DFT results

Formula  Symmetry  Theory  Energy above hull [meV/atom]  Cohesive energy [eV/atom]  States at Fermi level [per eV per atom]  Unenhanced Sommerfeld coefficient [mJ/(mol K²)]  Density [g/cm³]  Formation energy with spin-orbit coupling [eV/atom]
hexagonal AuIrPtZn3Zr3  P-6  r²SCAN  0.0  4.95  0.47  9.90  11.12  -0.772